Computed values

With PBEsol, we obtain for Co2Cu2Mo3Ni8W [I4/mmm] (remark: another spin order may be lower) a net moment of 4.92 μB/formula unit.
Calculations on CsCeBr4 [Cmcm] with r2SCAN+U yield a magnetic moment per formula unit of 0.00 μB.
With r2SCAN+U, we obtain for Li6Mn15O32 [P-1] (remark: the magnetic order is undecided) a net magnetic moment of 17.84 μB per formula unit.
With r2SCAN+U, we obtain for MgO5ScTa [P-1] a magnetic moment of 0.00 μB/formula unit.
Calculations on Zr2Ga3 [Fdd2] with r2SCAN yield a total magnetic moment of 0.00 μB/formula unit.
With r2SCAN+U, we obtain for NaSr9Fe5Mo5O30 [C2] a magnetic moment per formula unit of 11.0 μB.
Calculations on half-Heusler PtSbTm with LDA+U (remark: other calculations of this phase find no net moment) yield a net moment of 1.71 μB/formula unit.
With r2SCAN+U, we obtain for Ni7Fe22O40 [P2] a total spin moment of 24.00 μB per formula unit.
Calculations on α-KNO3 [Pnma] with HSE06 yield a total magnetic moment of 0.00 μB per formula unit.
Calculations on Mg13Y3 [Im-3m] with PBE yield a total magnetic moment of 0.00 μB/formula unit.
With r2SCAN, we obtain for P2O5 [Fdd2] a total moment μ_tot of 0.00 μB per formula unit.
With HSE12, we obtain for L12 FePd3 [Pm-3m] a magnetic moment of 4.61 μB per formula unit.
With r2SCAN, we obtain for Ga2Mg3P4 [P-42m] a net magnetic moment of 0.00 μB/formula unit.
Calculations on orthorhombic CoTe2 [Pnnm] with PBE yield a total magnetic moment of 0.38 μB per formula unit.
With r2SCAN, we obtain for Ag5As4Cs5Zn [P2/m] a net magnetic moment of 0.00 μB/formula unit.
Calculations on BaCrUO7 [Cmcm] with r2SCAN+rVV10 yield a total moment μ_tot of 0.00 μB per formula unit.